A neutral germanium vacancy defect (site 2 of 3) in Ca2Ir3AuGe4 (space group P-4m2) (40-atom host supercell, chemical potentials taken from the elemental phases) was studied in PBEsol, where its formation energy equals 2.06 eV.
Within HSE06+D3(BJ), a neutral Ga-on-In antisite (site 5 of 5) in In5Ga3Te2Se6 (space group P3m1) (48-atom cell, from the pure elements) (remark: doubtful: it includes the strain energy of another functional's geometry) is found to have a formation energy of 0.01 eV.
Within LDA, neutral indium on the antimony site (next to 4 In) in In3Ga3As2Sb4 (space group Cm) (36-atom host supercell, chemical potentials taken from the elemental phases) (remark: doubtful: it includes the strain energy of another functional's geometry) is found to have a formation energy of 1.19 eV.
A neutral oxygen vacancy defect in alpha-dilithium oxide (O-rich limit) was studied in r2SCAN, where its formation energy equals 7.27 eV.
Within r2SCAN+D3(BJ), a neutral scandium vacancy defect (14-fold site) in Sc5Ge2Te2 (space group Cmce) (36-atom host supercell, chemical potentials taken from the elemental phases) is found to have a formation energy of 1.61 eV.
Within r2SCAN, a neutral Pd vacancy in SrPdIn4 (space group Cmcm) (Pd-rich) is found to have a formation energy of 1.71 eV.
Within r2SCAN+rVV10, a neutral selenium vacancy defect in Na2HgSe2 (space group C2/m) (Se-rich limit) is found to have a formation energy of 1.75 eV.
A neutral scandium vacancy defect (site 2 of 5) in Sc5Te2 (space group Cmcm) (supercell of 28 atoms, under scandium-rich conditions) was studied in SG4 (remark: doubtful: it includes the strain energy of another functional's geometry), where its formation energy equals 0.85 eV.